Computed values

We ran r²SCAN on ZnSnAsP (Cc, monoclinic) (remark: signs depend on the cell's orientation) and found that its piezoelectric strain coefficient (d11) is -0.4 pC/N, its piezoelectric strain coefficient (d12) is -0.1 pC/N, its piezoelectric strain coefficient (d13) is -0.1 pC/N, its piezoelectric strain coefficient (d15) is 1.2 pC/N, its piezoelectric strain coefficient (d24) is -1.2 pC/N and its piezoelectric strain coefficient (d26) is 0.8 pC/N.